We ran r²SCAN+rVV10 on K6CoS4 (P63mc, No. 186) and found that its phonon free energy at 50 K is 27 meV per atom, its phonon free energy at 100 K is 22 meV per atom, its phonon free energy at 200 K is 1 meV per atom, its phonon free energy at 298 K is -31 meV per atom, its phonon free energy at 600 K is -175 meV per atom and its phonon free energy at 1000 K is -424 meV per atom. When CsGdP4O12 (P21/c) is calculated with r2SCAN, the phonon free energy at 50 K is 93 meV per atom, the phonon free energy at 100 K is 92 meV per atom, the phonon free energy at 200 K is 83 meV per atom, the phonon free energy at 298 K is 67 meV per atom, the phonon free energy at 600 K is -10 meV per atom and the phonon free energy at 1000 K is -164 meV per atom. We ran r2SCAN on scheelite-type SmVO4 and found that its phonon free energy at 50 K is 71 meV per atom, its phonon free energy at 100 K is 69 meV per atom, its phonon free energy at 200 K is 60 meV per atom, its phonon free energy at 298 K is 44 meV per atom, its phonon free energy at 600 K is -42 meV per atom and its phonon free energy at 1000 K is -210 meV per atom. We ran r²SCAN+rVV10 on Ag2FeSnSe4 (Pmn21, No. 31) and found that its phonon free energy at 50 K is 22 meV per atom, its phonon free energy at 100 K is 15 meV per atom, its phonon free energy at 200 K is -13 meV per atom, its phonon free energy at 298 K is -52 meV per atom, its phonon free energy at 600 K is -216 meV per atom and its phonon free energy at 1000 K is -493 meV per atom.